Calculated properties

1. KCd(CO3)F (P-6c2): r²SCAN average QTAIM charge of K 0.89 e, average QTAIM charge of Cd 1.41 e, average QTAIM charge of C 2.34 e, average QTAIM charge of O -1.28 e, average QTAIM charge of F -0.80 e
2. Nb₃VMo₈ (No. 71): r²SCAN average QTAIM charge of Nb 0.59 e, average QTAIM charge of V 0.71 e, average QTAIM charge of Mo -0.31 e
3. Mn₅FeO₁₂ (No. 12): r2SCAN+U+rVV10 average QTAIM charge of Mn 1.99 e, average QTAIM charge of Fe 1.82 e, average QTAIM charge of O -0.98 e
4. Cs₂MnP₂Se₆ (No. 14): r2SCAN+rVV10 average QTAIM charge of Cs 0.82 e, average QTAIM charge of Mn 1.18 e, average QTAIM charge of P 0.43 e, average QTAIM charge of Se -0.61 e
5. Ba₂Sr₂Bi₂S (No. 139): r2SCAN+rVV10 average QTAIM charge of Ba 1.34 e, average QTAIM charge of Sr 1.40 e, average QTAIM charge of Bi -1.96 e, average QTAIM charge of S -1.54 e
6. Sr₃Sn₂S₇ (No. 55): r²SCAN average QTAIM charge of Sr 1.56 e, average QTAIM charge of Sn 1.58 e, average QTAIM charge of S -1.12 e
7. Sr₆FeRu₂O₁₂ (No. 12): r2SCAN+U average QTAIM charge of Sr 1.60 e, average QTAIM charge of Fe 1.89 e, average QTAIM charge of Ru 1.96 e, average QTAIM charge of O -1.28 e
8. HgPuI₃ (No. 2): r2SCAN+rVV10 average QTAIM charge of Hg -0.01 e, average QTAIM charge of Pu 1.75 e, average QTAIM charge of I -0.58 e
9. Y₃SnN (No. 63): r²SCAN average QTAIM charge of Y 1.39 e, average QTAIM charge of Sn -2.10 e, average QTAIM charge of N -2.07 e
10. HfSnSi₂O₇ (No. 5): r²SCAN average QTAIM charge of Hf 2.78 e, average QTAIM charge of Sn 1.53 e, average QTAIM charge of Si 3.33 e, average QTAIM charge of O -1.57 e
11. WNi₂Pt (No. 62): r²SCAN average QTAIM charge of W 1.10 e, average QTAIM charge of Ni -0.08 e, average QTAIM charge of Pt -0.94 e
12. Hf₂GaC (No. 160): r²SCAN average QTAIM charge of Hf 1.63 e, average QTAIM charge of Ga -1.01 e, average QTAIM charge of C -2.25 e
13. CeFeBr₆ (No. 162): r2SCAN+U+rVV10 average QTAIM charge of Ce 2.01 e, average QTAIM charge of Fe 1.22 e, average QTAIM charge of Br -0.54 e
14. HfZrCoRh (No. 216): r²SCAN average QTAIM charge of Hf 1.47 e, average QTAIM charge of Zr 1.50 e, average QTAIM charge of Co -1.01 e, average QTAIM charge of Rh -1.97 e
15. TaNi3Se4 (P-43m): r²SCAN average QTAIM charge of Ni 0.31 e, average QTAIM charge of Ta 1.57 e, average QTAIM charge of Se -0.63 e
16. fresnoite-type (NH₄)₂V₃O₈: r2SCAN+U+rVV10 average QTAIM charge of N -1.15 e, average QTAIM charge of H 0.50 e, average QTAIM charge of V 2.23 e, average QTAIM charge of O -1.05 e
17. TiPt₇ (No. 139): r²SCAN average QTAIM charge of Ti 1.71 e, average QTAIM charge of Pt -0.24 e
18. CaLa₂NiPt₈ (No. 166): r²SCAN average QTAIM charge of Ca 1.48 e, average QTAIM charge of La 1.57 e, average QTAIM charge of Ni 0.05 e, average QTAIM charge of Pt -0.58 e
19. RbPuO₃ (No. 221): r2SCAN+U average QTAIM charge of Rb 0.84 e, average QTAIM charge of Pu 2.63 e, average QTAIM charge of O -1.16 e
20. YRh₃P (No. 107): r²SCAN average QTAIM charge of Y 1.82 e, average QTAIM charge of Rh -0.56 e, average QTAIM charge of P -0.15 e
21. Nb₃O₇F (No. 8): r²SCAN average QTAIM charge of Nb 2.91 e, average QTAIM charge of O -1.14 e, average QTAIM charge of F -0.74 e
22. TiPd₆Sn (No. 123): r²SCAN average QTAIM charge of Ti 1.60 e, average QTAIM charge of Pd -0.41 e, average QTAIM charge of Sn 0.83 e
23. Cr₂TiS₄ (No. 8): r²SCAN average QTAIM charge of Cr 1.31 e, average QTAIM charge of Ti 1.71 e, average QTAIM charge of S -1.08 e
24. LuNi₅Sn (No. 62): r²SCAN average QTAIM charge of Lu 1.65 e, average QTAIM charge of Ni -0.37 e, average QTAIM charge of Sn 0.19 e
25. Sr₂Si (No. 194): r²SCAN average QTAIM charge of Sr 1.23 e, average QTAIM charge of Si -2.47 e
26. NaGdCl4 (P-1): r2SCAN+rVV10 average QTAIM charge of Na 0.90 e, average QTAIM charge of Gd 2.11 e, average QTAIM charge of Cl -0.75 e
27. Ca₂Pt₆BP (No. 59): r²SCAN average QTAIM charge of Ca 1.45 e, average QTAIM charge of Pt -0.55 e, average QTAIM charge of B 0.28 e, average QTAIM charge of P 0.10 e
28. TiV₂Sn (No. 131): r²SCAN average QTAIM charge of Ti 0.83 e, average QTAIM charge of V 0.31 e, average QTAIM charge of Sn -1.44 e
29. BaPt₆Ga₄ (No. 187): r²SCAN average QTAIM charge of Ba 1.27 e, average QTAIM charge of Pt -0.67 e, average QTAIM charge of Ga 0.69 e
30. HgBr₂ (No. 164): r2SCAN+rVV10 average QTAIM charge of Hg 0.77 e, average QTAIM charge of Br -0.38 e
31. V₆GaGe (No. 200): r²SCAN average QTAIM charge of V 0.43 e, average QTAIM charge of Ga -1.17 e, average QTAIM charge of Ge -1.43 e
32. CrFe14Ir (Cmmm): r²SCAN average QTAIM charge of Cr 0.57 e, average QTAIM charge of Fe 0.05 e, average QTAIM charge of Ir -1.31 e